DFT results

Compound; Symmetry; Functional; Remark; Result
IrCo3; Pm-3m; r²SCAN; -; net magnetic moment 6.97 μB/formula unit
W4CrFePtCu; #139; r²SCAN; the magnetic order is undecided; net moment 0.00 μB/formula unit
Gd2NiAs2; #194; r²SCAN; the magnetic order is undecided; total spin moment per formula unit 0.00 μB
Co(NO3)2·2H2O; #14; r2SCAN+U+rVV10; -; magnetic moment 0.00 μB/formula unit
Zn2SiO5; #44; r2SCAN+rVV10; -; total magnetic moment 0.00 μB/formula unit
MnNiAl2; #123; r²SCAN; -; net magnetic moment 2.55 μB per formula unit
Co3Pd9Te8; #5; r²SCAN; -; magnetic moment 1.16 μB per formula unit
NaGdSi2O6; #2; PBE+U; another spin order may be lower; magnetic moment 7.0 μB per formula unit
VPd2Pt; #139; r²SCAN; -; total magnetic moment 0.00 μB/formula unit
layered perovskite Sr2MoO4; #139; r2SCAN+rVV10; -; magnetic moment per formula unit 0.00 μB
Na2Mg3C6Cl8; P-3m1; r2SCAN+rVV10; -; magnetic moment 0.00 μB/formula unit
Y8Si6H7Br8F21; P1; r²SCAN; -; net magnetic moment 0.00 μB/formula unit
NaLaCo4P4; P4/mmm; r²SCAN; the magnetic order is undecided; magnetic moment 2.38 μB per formula unit
Ni2GaGeSi2; #160; r²SCAN; -; total magnetic moment 0.00 μB per formula unit
Na3Fe2O5; #4; r2SCAN+U; -; net moment per formula unit 0.00 μB
CaNi3Ge2; #191; r²SCAN; -; net moment per formula unit 0.00 μB
Hf5VRu4; #123; r²SCAN; -; net magnetic moment 0.00 μB/formula unit
CsFeS2O8; P-3m1; PBE+U; -; total spin moment 0.00 μB/formula unit
Co3Be4As; #166; r²SCAN; -; net magnetic moment per formula unit 0.00 μB
PbHfO4; Cmmm; r2SCAN+rVV10; -; net magnetic moment per formula unit 0.00 μB
AgCuAl2Te4; #82; HSE06+D3; -; net magnetic moment 0.00 μB/formula unit
Hf2MoCo3; P63/mmc; r²SCAN; -; net moment 0.00 μB/formula unit
wurtzite GaN; P63mc; r²SCAN; -; total magnetic moment 0.00 μB per formula unit
Gd4Rh9Si5; R-3m; PBE+U; another spin order may be lower; magnetic moment 28.55 μB per formula unit